DFT results

| Compound | Symmetry | System | Theory | Remark | Result |
|---|---|---|---|---|---|
| D022 VPd3 | I4/mmm | +3% shear strain between [100] and [001] | GAM | - | calculated band gap 0.0 eV |
| Fe2Pd2Al | #166 | fixed Fe2Co2Al cell | DFT (LDA) | - | net magnetic moment 0.9 μB per atom |
| silicon zirconium boron oxynitride glass (Zr/(Si+Zr+B) = 0.21, B/(Si+Zr+B) = 0.05, N/(N+O) = 0.19) | - | - | DFT-r2SCAN | a learned potential made the glass | static dielectric constant 7.163 |
| YGe3 | #63 | +2% (100) biaxial strain | HSE12s | - | density of states within about 0.2 eV of the Fermi level 0.309 states/eV per atom |